Compound; Space group; Method; Remark; Result
MnFeCoSn; Pmmm; r2SCAN; doubtful; "G_Hill 64.72 GPa; Young's modulus (Voigt–Reuss–Hill average) 163.5 GPa; VRH Poisson's ratio 0.263; vL (polycrystal) 4.899 km s⁻¹; S-wave velocity of the polycrystalline material 2.778 km s⁻¹; elastic Debye temperature θD 379.1 K"
silver rhodium fluoride Ag2RhF6; #136; HSE06; -; largest sphere-integrated Rh moment magnitude 0.58 μB
intermetallic MgZr2In; #225; HSE06; -; computed bandgap energy 0.0 eV
PaHTeS; #160; r2SCAN shifted to the HSE06 gap + SOC; -; "no(589 nm) 4.79; index of refraction along c at a wavelength of 589 nm 3.72"
KTh2O2; I4/mmm; r2SCAN; -; compression modulus 23 GPa
silver gold gallium telluride AgAuGa2Te4; #82; r2SCAN+rVV10 shifted to the HSE06 gap; -; "long-wavelength refractive index 3.34; high-frequency dielectric constant ε∞ 11.1; refractive index at a wavelength of 589 nm 4.20; zero-frequency electronic birefringence Δn(0) 0.010; birefringence Δn at 589 nm 0.134; direct optical absorption onset E_onset at 1 μm⁻¹ 0.90 eV"
non-crystalline Ga20Ge18S62 (at.%); -; r2SCAN+rVV10; a learned potential made the glass; "harmonic lattice specific heat CV at 100 K 0.271 J/(g K); harmonic lattice specific heat CV at 150 K 0.361 J/(g K); harmonic lattice specific heat CV at 200 K 0.417 J/(g K); harmonic lattice specific heat CV at 250 K 0.451 J/(g K); harmonic lattice specific heat CV at 300 K 0.473 J/(g K); harmonic lattice specific heat CV at 400 K 0.497 J/(g K)"
BaZn(BO3)F; #174; r2SCAN; -; "electron Fröhlich parameter αe 3.06; polaronic binding energy of a conduction electron 151 meV; electron effective mass including polaronic renormalisation 0.96 m₀; dimensionless Fröhlich hole–phonon coupling constant 6.61; average LO phonon energy 47 meV"
lanthanum bismuth aluminum oxide LaBiAl2O6; #36; r2SCAN; -; "effective hole mass mh* along the direction of smallest mass 1.14 m₀; effective hole mass mh* along the direction of largest mass 7.35 m₀; energy separation to the next band at the valence band maximum 0.08 eV"
AgIn2PSe2; #119; r2SCAN+rVV10; -; E_f -0.4 eV atom⁻¹
Heusler Ni2FeAl; -; r2SCAN; -; "saturation magnetic polarisation Js 0.94 T; electron spin polarisation at εF -63 %"
PaCoGe; Pnma; perturbation theory (r2SCAN); -; ion-clamped dielectric constant passed to AMSET 39.1
copper aluminum hafnium sulfide CuAlHfS4; #74; r2SCAN; -; "occupation n_3d per Cu atom 9.7; barycentre of the filled part of the Cu 3d band referenced to the valence band edge Ev -1.60 eV; occupation n_3p per Al atom 1.7; occupation n_5d per Hf atom 2.5; occupation n_3p per S atom 4.7; barycentre of the filled part of the S 3p band referenced to the valence band edge Ev -3.57 eV"
Ca2Ta2O6F; Fd-3m; r2SCAN+rVV10; -; net magnetic moment μ 0.1 μB/atom
hexagonal Re(10-10) on a cubic AgI(111)A substrate, coincidence cell 3; -; r2SCAN+rVV10; this method failed a lab check: work of separation; separation work 1.54 J/m²
C12H24Ca2CoN6O24; #2; r2SCAN+U+rVV10; -; "energy separation to the next valence band of the same spin 0.33 eV; energy distance to the opposite-spin VBM 0.35 eV"